{"formula": "In3TaS4", "sg": "I-43m", "xc": "PBE", "volume of the conventional unit cell (16 atoms) [Å³]": 459.4, "volume per atom [Å³]": 28.71}
{"formula": "ScGa3O6", "sg": "Cm", "xc": "PET-OMAD-S (machine-learned potential)", "volume of the conventional unit cell (20 atoms) [Å³]": 211.4, "volume per atom [Å³]": 10.57}
{"formula": "Ac3Cu3Bi4", "sg": "I-43d, No. 220", "xc": "r²SCAN", "volume of the conventional unit cell [Å³]": 1106, "number of atoms in the cell": 40}
{"formula": "GeSb2Te4", "sg": "I-4m2, No. 119", "xc": "LDA", "volume of the conventional unit cell [Å³]": 422.7, "number of atoms in the cell": 14}
{"formula": "BaSrCdAs2", "sg": "Cmc21", "xc": "LDA", "volume of the conventional unit cell (Z = 4) [Å³]": 574.9, "volume per atom [Å³]": 28.75}
{"formula": "WMoIrCu", "sg": "Pmm2, No. 25", "xc": "rVV10", "volume of the conventional unit cell [Å³]": 59.91, "number of formula units Z": 1}
{"formula": "half-Heusler MgAuSn", "sg": "F-43m, No. 216", "xc": "PET-OMat-S (machine-learned potential)", "volume of the conventional unit cell (12 atoms) [Å³]": 277.2}
{"formula": "CaO", "xc": "r²SCAN", "volume of the conventional unit cell (Z = 4) [Å³]": 111.2}
{"formula": "Ba3Mg3SbAs2H3", "sg": "R3, No. 146", "xc": "WC", "volume of the conventional unit cell (hexagonal axes) [Å³]": 824.2, "number of formula units Z": 3}
{"formula": "HfGe5N8", "sg": "F-43m", "xc": "r²SCAN", "volume of the conventional unit cell (56 atoms) [Å³]": 590.2, "volume per atom [Å³]": 10.54}
{"formula": "Ca6SnGeO2", "sg": "P4/mmm, No. 123", "xc": "SevenNet-l3i5 (machine-learned potential)", "volume of the conventional unit cell [Å³]": 220.6, "number of atoms in the cell": 10, "volume per atom [Å³]": 22.06}
{"formula": "CdPdPt2O6", "sg": "Cmmm, No. 65", "xc": "r²SCAN", "volume of the conventional unit cell [Å³]": 233.6, "number of atoms in the cell": 20, "volume per atom [Å³]": 11.68}
{"formula": "Bi2Se3", "sg": "C2/m, No. 12", "xc": "r2SCAN+D4", "volume of the conventional unit cell [Å³]": 603.0, "number of atoms in the cell": 20}
{"formula": "Ca3ZnO", "sg": "Pm-3m, No. 221", "xc": "PBEsol", "volume of the conventional unit cell [Å³]": 108.2, "number of atoms in the cell": 5, "volume per atom [Å³]": 21.63}
{"formula": "YAlI", "sg": "P-3m1, No. 164", "xc": "r2SCAN+rVV10", "volume of the conventional unit cell (Z = 2) [Å³]": 179.2}
{"formula": "Si", "sg": "P6222, No. 180", "xc": "r²SCAN", "volume of the conventional unit cell [Å³]": 54.00, "number of atoms in the cell": 3}
{"formula": "Rb2LiScH6", "sg": "Fm-3m", "xc": "r²SCAN", "volume of the conventional unit cell (Z = 4) [Å³]": 608.0}
{"formula": "Sc4SnTe4", "sg": "C2/m", "xc": "r²SCAN", "volume of the conventional unit cell (Z = 2) [Å³]": 511.4, "volume per atom [Å³]": 28.41}
{"formula": "Ti4Fe5Sb4", "sg": "P-43m", "xc": "r²SCAN", "volume of the conventional unit cell (Z = 1) [Å³]": 215.7}
{"formula": "SnHgS2", "sg": "P3m1, No. 156", "xc": "r2SCANh", "volume of the conventional unit cell (Z = 1) [Å³]": 112.4}
{"formula": "D022 TiAl3", "sg": "I4/mmm", "xc": "r2SCAN+D4", "volume of the conventional unit cell (Z = 2) [Å³]": 124.1, "volume per atom [Å³]": 15.51}
{"formula": "Ga2TeSe", "sg": "P4/mmm, No. 123", "xc": "PBEsol", "volume of the conventional unit cell [Å³]": 86.78, "number of formula units Z": 1, "volume per atom [Å³]": 21.70}
{"formula": "NbMnB", "sg": "Pmma, No. 51", "xc": "r²SCAN", "volume of the conventional unit cell [Å³]": 206.5, "number of formula units Z": 6}
{"formula": "MgCu2SnTe4", "sg": "I-42m, No. 121", "xc": "r²SCAN", "volume of the conventional unit cell [Å³]": 479.5, "number of formula units Z": 2}